DFT results

compound & symmetry & case & functional & remark & result \\
\hline
La$_2$GeTe & R3m & - & r2SCAN+rVV10 & - & n-type DOS effective mass 0.66 mₑ; 300 K effective density of conduction-band states N$_C$ 1.3e+19 cm⁻³; energy separation between the two lowest conduction bands 1.86 eV; hole effective mass m$_p$* 0.34 mₑ; valence band DOS mass 1.3 mₑ; valence band effective density of states N$_v$ at 300 K 3.7e+19 cm⁻³ \\
Nb$_2$Se$_3$ & C2/m & - & r2SCAN+rVV10 & - & real part of the relative permittivity at 633 nm 6.9; ε″(633 nm) 13 \\
Y3AlC3 & Pmma & - & r2SCAN + spin-orbit coupling & The undoped crystal's own electrons and holes change the coefficient by 10 μV/K or more up to 10²¹ per cm³ at 300 K, up to 10²¹ at 600 K and up to 10²¹ at 900 K, and the second set's often at heavier doping and lower temperature too. Those values, of which some even have their sign reversed, hang on the overlap, and on giving electrons and holes the same relaxation time. r2SCAN can close a real gap. HSE06 gives these bands no gap & intrinsic Seebeck coefficient at 300 K 2 μV/K; intrinsic Seebeck coefficient at 900 K -2 μV/K \\
Ni$_2$Rh$_4$Cu$_3$ & C2/m & - & r2SCAN + spin-orbit coupling & - & magneto-crystalline anisotropy energy density K$_{MCA}$ 0.34 MJ/m³; MAE 0.040 meV per magnetic atom; magnetic anisotropy field H$_K$ 1.5 T; magnetic hardness parameter 1.15; theoretical limit of the magnetic energy product (BH)_max 64 kJ/m³; spin-only magnetisation 0.57 T \\
HfGe$_2$ (hafnium digermanide) & Fddd & - & r2SCAN meta-GGA & - & ε$_2$^inter(0.5 eV) 34; ε$_2$^inter(0.75 eV) 36; ε$_2$^inter(1 eV) 33; ε$_2$^inter(1.25 eV) 25; ε$_2$^inter(1.5 eV) 26; ε$_2$^inter(2 eV) 23 \\
Cu$_2$BeSiSe$_4$ & I$\bar{4}$2m & at a temperature of 300 K & r2SCAN meta-GGA & - & phonon thermal conductivity 8.1 W m⁻¹ K⁻¹; isotope-pure lattice thermal conductivity (LTC) 8.2 W m⁻¹ K⁻¹; phonon thermal conductivity κ$_{ph}$ in grains of size 100 nm 4.0 W m⁻¹ K⁻¹; lattice thermal diffusivity α$_L$ 4.3 mm²/s; volumetric specific heat at constant volume 1.89 MJ/(m³ K); heat-capacity-weighted anharmonic linewidth (% of frequency) 1.5 \\
FeIn$_2$TiO$_6$ & P1 & - & r2SCAN+U & - & mean atomic volume 11.7 Å3/atom \\
C7H8O & P21 & - & r2SCAN+rVV10 & - & avg. Bader vol. (C) 10.8 Å^3; avg. Bader vol. (H) 6.1 Å^3; avg. Bader vol. (O) 15.7 Å^3 \\
SrZrO$_3$ (strontium zirconate) & Pnma & strontium vacancy, at the chemical potential limit most favorable to the defect & r2SCAN with HSE06 band edges & further charges may be stable & ΔE$_f$(q = +2) with the Fermi energy at the VBM 2.67 eV; ΔE$_f$(q = +1) with the Fermi energy at the VBM 3.73 eV; ΔE$_f$(q = 0) with the Fermi energy at the VBM 4.32 eV; ΔE$_f$(q = -1) with the Fermi energy at the VBM 4.86 eV; ΔE$_f$(q = -2) with the Fermi energy at the VBM 5.88 eV \\
C6H2Cl4 & P21/c & - & r2SCAN+rVV10 & - & hull distance 170 meV/atom; atomization energy per atom 4.79 eV per atom; volumetric mass density 1.96 g/cm^3 \\
RbZn$_4$(BO$_3$)$_3$ & P2/c & free holes & r2SCAN + spin-orbit coupling & - & 300 K Seebeck coefficient when doped to 1e+18 carriers per cubic centimeter 744 μV/K; 300 K Seebeck coefficient when doped to 1e+19 carriers per cubic centimeter 546 μV/K; 300 K Seebeck coefficient when doped to 1e+20 carriers per cubic centimeter 347 μV/K; 300 K Seebeck coefficient when doped to 1e+21 carriers per cubic centimeter 146 μV/K \\
Nd2CuAlO6 & P21/c & (010) surface & r2SCAN meta-GGA & - & E$_{surf}$ 1.50 J m-2 \\